Simulation summary

## TaWC2 in R-3m
PET-OMat-S (machine-learned potential) results
volume of the conventional unit cell (hexagonal axes, 12 atoms): 130.2 Å³

## shandite-type Rh3In2S2
r2SCAN+D3(BJ) results
unit cell volume (hexagonal axes, 21 atoms): 367.5 Å³

## cubic Laves phase HoPt2
r2SCAN+D3 results
cell volume V: 435.1 Å³
number of formula units Z: 8
volume per atom: 18.13 Å³

## LuSi in P2_1/m
optPBE-vdW results
unit cell volume: 80.84 Å³
number of formula units Z: 2

## MgCuGa in P-62m
MS1 results
volume of the conventional unit cell: 142.9 Å³
number of atoms in the cell: 9
volume per atom: 15.88 Å³

## Sr4Po3S in Pm-3m
HSE06 results
volume of the conventional unit cell: 297.8 Å³
number of formula units Z: 1

## Sn3MoSe2Te6 in P3m1
rev-vdW-DF2 results
volume of the conventional unit cell (12 atoms): 335.6 Å³

## La4PAsBiSb in P2/m
SOGGA results
unit cell volume: 242.9 Å³
number of formula units Z: 1

## Mn2Ti2Sb2O11 in C2/m
PBE+U results
cell volume V (34 atoms): 409.7 Å³

## InGaNAs in R3m
PET-MAD-S 1.6 (machine-learned potential) results
unit-cell volume (hexagonal axes, Z = 3): 228.2 Å³
volume per atom: 19.01 Å³

## PNO in I212121
r2SCAN results
unit cell volume: 149.1 Å³
number of atoms in the cell: 12

## LiZrPtIn in F-43m
PBEsol results
unit cell volume: 269.4 Å³
number of formula units Z: 4
volume per atom: 16.84 Å³